Calculated properties

At the r2SCAN+rVV10 level, CuV$_{2}$F$_{12}$ in No. 2 shows a site moments (Cu) of 0.78 μB.
At the r2SCAN+U level, Li$_{4}$MnO$_{4}$ in No. 2 shows a site moments (Mn) of 2.48 μB.